DFT results

Formula & Symmetry & System & Functional & Result \\
\hline
Ge4Se9 & Pca21 & Sb on Ge's site & r2SCAN+rVV10, against HSE06's band edges & E$_{C}$ − E$_{D}$ 1.36 eV; acceptor ionization energy 1.41 eV; distance of the deepest charge transition level from the closer band edge 0.91 eV; defect-related photoluminescence (PL) peak energy 0.82 eV; classical capture barrier height in the configuration coordinate diagram 0.31 eV \\
Ga$_{2}$Ag$_{2}$Se$_{3}$S & C2 & point defect Bi$_{\mathrm{Se}}$ & r2SCAN, against HSE06's band edges & E$_{C}$ − E$_{D}$ 1.20 eV; acceptor ionization energy 1.31 eV; distance of the deepest charge transition level from the closer band edge 0.45 eV; defect-related photoluminescence (PL) peak energy 1.05 eV; classical capture barrier height in the configuration coordinate diagram 1.02 eV \\
ordered Zr$_{0.75}$Ti$_{0.25}$O$_{2}$ & I-42m & point defect Mn$_{\mathrm{Ti}}$ & r2SCAN, against HSE06's band edges & E$_{C}$ − E$_{D}$ 3.52 eV; acceptor ionization energy 2.76 eV; distance of the deepest charge transition level from the closer band edge 2.37 eV \\